Simulation summary

Hf3ScN5 (Cmcm) by r2SCAN+rVV10 → ΔH_f -2.00 eV atom⁻¹
AgCa2 (I4/mmm) by BEEF-vdW → ΔH_f -0.22 eV atom⁻¹
RuW (Pmma) by PET-OMat-S (machine-learned potential) → ΔH_f 0.07 eV atom⁻¹
Gd6C3Cl5 (C2/m) by r²SCAN → ΔH_f -1.61 eV atom⁻¹
chalcopyrite AlAgSe2 by r2SCAN+rVV10 → ΔH_f -0.71 eV atom⁻¹
Zn5PtLa6 (Cmmm) by r²SCAN → ΔH_f -0.47 eV atom⁻¹
SnZnCa (P63/mmc) by rev-vdW-DF2 → ΔH_f -0.53 eV atom⁻¹
InMg2SbN4 (Pmn21) by r2SCAN+D3(BJ) (remark: doubtful: it includes the strain energy of another functional's geometry) → ΔH_f -0.49 eV atom⁻¹
W2La5O12 (C2/m) by r2SCAN+U → ΔH_f -3.30 eV atom⁻¹
PtHf3S6Se2 (C2/m) by rev-vdW-DF2 → ΔH_f -1.27 eV atom⁻¹
ReMg4N5 (I4) by r²SCAN → ΔH_f -0.78 eV atom⁻¹
AlYO3 perovskite by PBE0 → ΔH_f -3.49 eV atom⁻¹; vs experimental value: formation enthalpy = -1813.4 kJ/mol (perovskite, 298 K)